Within HSE06 hybrid DFT, VW3Se8 (space group P-6m2, No. 187) is found to have a computed energy gap of 0.16 eV.

Within G0W0+BSE, Ca2Ti2SO5 (space group Fmm2, No. 42) is found to have a lowest direct exciton binding energy of 0.774 eV, an optical gap (lowest bright exciton) of 4.161 eV and a n_BSE(589 nm) of 2.107.

Within r2SCAN+U, NpF4 (space group C2/c, No. 15) is found to have a Np-site μ_spin magnitude (incl. SOC) of 2.48 μ_B.

Within r2SCAN meta-GGA, an isolated Al solute atom in alpha-IrSn4 (remark: it replaces Sn) is found to have a solution energy E_sol at solute saturation of 0.80 eV and a solute misfit volume of -5.9 Å³ per solute atom.